[DFT (r2SCAN)] TiVW in I4mm: density ρ = 10.23 g cm⁻³, average nearest-neighbor distance ⟨dNN⟩ = 2.645 Å, a-axis lattice constant = 3.128 Å, unit-cell edge length c = 9.370 Å, mean distance d_avg of the 8 nearest atoms from the Ti site = 2.773 Å
[DFT (PBEsol)] Pd7B3 in P63mc: density ρ = 10.73 g cm⁻³, formation energy with respect to competing phases = 12 meV per atom, D(EF) = 0.36 per eV per atom
[r²SCAN+rVV10] BeSi2Te in R3m: density ρ = 3.77 g cm⁻³, energy of cohesion = 4.08 eV atom⁻¹
[r²SCAN+rVV10] amorphous Al72Si22Ba6 oxide (remark: a learned potential made the glass): density ρ = 3.130 g cm⁻³, tensile modulus = 109.551 GPa, mean cationic coordination number ⟨CN⟩ = 4.622, bond length (mean) = 1.889 Å, formation energy E_f = -3.170 eV atom⁻¹
[DFT (r2SCAN)] PaAg4Sb3O12 in R3m: density ρ = 6.95 g cm⁻³, energy of cohesion = 4.47 eV atom⁻¹
[r²SCAN+rVV10] MoZnN2 in P63mc: density ρ = 7.54 g cm⁻³, formation energy with respect to competing phases = -6 meV per atom, energy of cohesion = 4.81 eV atom⁻¹
[r²SCAN+U] TiFeSbO6 in P42nm: density ρ = 5.44 g cm⁻³, formation energy with respect to competing phases = 6 meV per atom
[DFT (r2SCAN)] LiAg7Cr8Hf8S32 in Fmm2: density ρ = 5.31 g cm⁻³, formation energy with respect to competing phases = 4 meV per atom, energy of cohesion = 4.72 eV atom⁻¹
[DFT (r2SCAN)] AlBe3Nb2 in P63/mmc: density ρ = 5.25 g cm⁻³, formation energy with respect to competing phases = -4 meV per atom, energy of cohesion = 4.97 eV atom⁻¹, D(EF) = 0.47 per eV per atom
[DFT (r2SCAN)] TiAg2F6 in P42/mnm: density ρ = 4.51 g cm⁻³
[DFT (r2SCAN)] VSi2 in I4/mmm: density ρ = 4.72 g cm⁻³, energy of cohesion = 5.06 eV atom⁻¹, D(EF) = 0.378 per eV per atom; vs expt.: VSi2 (C40, P6222): density = 4.63 g/cm³
[DFT (PBEsol)] Ni5SbTe2 in I4/mmm: density ρ = 8.49 g cm⁻³, formation energy with respect to competing phases = -10 meV per atom, D(EF) = 0.80 per eV per atom